Computed values

monolayer SnS2 on Ag(110)
functional: r²SCAN+rVV10
Wad (unrelaxed): 0.979 J m-2
monolayer–substrate separation: 2.223 Å
work function Φ of the contact: 4.151 eV
change in vacuum level upon adsorption of the 2D material: 0.918 eV